First-principles data

MgCePt2P2 [#164] was studied in HSE06 hybrid DFT, where its conventional cell volume (Z = 1) equals 105.5 Å³.

Within r²SCAN+rVV10, Mg4IrAuIn2 [#187] is found to have a volume of the unit cell of 158.5 Å³, a number of formula units Z of 1 and a volume per atom of 19.81 Å³.

CsGa2H7 [R-3] was studied in r²SCAN+rVV10, where its volume of the conventional unit cell (hexagonal axes) equals 518.4 Å³ and its number of formula units Z equals 3.

MgZn4S3Se2 [#160] was studied in GGA-PBEsol, where its unit cell volume (hexagonal axes) equals 633.1 Å³ and its number of formula units Z equals 3.

TiVRu2 [Fm-3m] was studied in r2SCAN meta-GGA, where its unit cell volume equals 222.3 Å³, its number of atoms in the cell equals 16 and its volume per atom equals 13.89 Å³.

Within rigid-ion Morse (force field), NiO [#166] is found to have a unit-cell volume (hexagonal axes, 6 atoms) of 55.16 Å³.

Within r2SCAN meta-GGA, ScTiBe4 [P-3m1] is found to have a cell volume of 144.1 Å³ and a number of atoms in the cell of 12.

Zr2Pb [I4/mmm] was studied in r2SCAN meta-GGA, where its conventional cell volume equals 282.7 Å³, its number of atoms in the cell equals 12 and its volume per atom equals 23.56 Å³.

InGaN2 [#156] was studied in PW91, where its conventional cell volume equals 111.8 Å³, its number of formula units Z equals 2 and its volume per atom equals 13.97 Å³.

Within r2SCAN meta-GGA, MgZnPbSnTe4 [#10] is found to have a volume of the conventional unit cell of 233.3 Å³ and a number of formula units Z of 1.

GeBiSbTe4 [I-4m2] was studied in r2SCAN meta-GGA, where its conventional cell volume equals 460.4 Å³ and its number of atoms in the cell equals 14.

Ru3Ir [#166] was studied in GGA-PBEsol, where its unit cell volume (hexagonal axes, Z = 3) equals 162.5 Å³.

ScTlSe2 [R-3m] was studied in GGA-PBEsol, where its unit cell volume (hexagonal axes) equals 298.6 Å³ and its number of formula units Z equals 3.

Sc2RuAu [#225] was studied in r2SCAN meta-GGA, where its unit-cell volume (16 atoms) equals 283.0 Å³ and its volume per atom equals 17.69 Å³.

Bi2O2Te [#69] was studied in PET-OMAD-S (machine-learned potential), where its volume of the unit cell equals 396.7 Å³ and its number of atoms in the cell equals 20.

Zn4SeS2Te [Amm2] was studied in optB88-vdW, where its volume of the conventional unit cell (16 atoms) equals 380.0 Å³ and its volume per atom equals 23.75 Å³.

Within r²SCAN+rVV10, Ni2SiTe4 [#166] is found to have a unit-cell volume (hexagonal axes) of 1383 Å³ and a number of atoms in the cell of 63.

SrLa3SbSe4 [C2/c] was studied in r2SCAN meta-GGA, where its volume of the unit cell (Z = 8) equals 2195 Å³.

LiCuS2 [Pnnm] was studied in GGA-PBEsol, where its unit cell volume equals 128.0 Å³ and its number of formula units Z equals 2.

Zr3GeO8 [#121] was studied in DFT-LDA, where its unit cell volume equals 253.7 Å³, its number of formula units Z equals 2 and its volume per atom equals 10.57 Å³.

PbCaHfSnO6 [F-43m] was studied in GGA-PBEsol, where its unit cell volume (40 atoms) equals 537.8 Å³.

MgCd2ZnS4 [R3m] was studied in MACE-MPA-0 (machine-learned potential), where its volume of the conventional unit cell (hexagonal axes) equals 574.9 Å³, its number of atoms in the cell equals 24 and its volume per atom equals 23.95 Å³.

Within r2SCAN meta-GGA, ordered Sn0.75Si0.75Ge0.5C [#8] is found to have a conventional cell volume of 396.1 Å³, a number of atoms in the cell of 24 and a volume per atom of 16.51 Å³.

Within r²SCAN+rVV10, C19H10BrCl3O [#2] is found to have a unit cell volume (Z = 2) of 821.4 Å³.

Within HSE06 hybrid DFT, La4Ni2Zn2BC [I4/mmm] is found to have a volume of the unit cell (Z = 2) of 436.5 Å³.

SnHfO4 [#31] was studied in PET-OMat-S (machine-learned potential), where its unit cell volume (Z = 2) equals 152.0 Å³ and its volume per atom equals 12.67 Å³.

Nb3Zn2N [#213] was studied in r2SCAN meta-GGA, where its unit cell volume (24 atoms) equals 339.6 Å³.

Zr2SnSe5 [#8] was studied in r²SCAN+rVV10, where its cell volume equals 436.3 Å³ and its number of atoms in the cell equals 16.

VO2(B) [#12] was studied in GGA-PBE, where its conventional cell volume (24 atoms) equals 275.1 Å³.

Within HSE06 hybrid DFT, Ca5N2Se2 [#12] is found to have a cell volume V of 394.0 Å³ and a number of atoms in the cell of 18.

Within DFT-LDA, LaCu4P2 [#136] is found to have a unit cell volume of 199.2 Å³, a number of atoms in the cell of 14 and a volume per atom of 14.23 Å³.

ordered AlP0.75As0.25 [#8] was studied in GFN1-xTB (tight binding), where its unit cell volume equals 342.8 Å³, its number of atoms in the cell equals 16 and its volume per atom equals 21.43 Å³.